Task: estimate the r2SCAN+U and HSE06 result for La3MnGa5O14 [P321, No. 150].
Answer: elastic constant C11 203 GPa, elastic constant C12 117 GPa, elastic constant C13 104 GPa, elastic constant C33 263 GPa, elastic constant C44 54.4 GPa and elastic constant C14 -12.6 GPa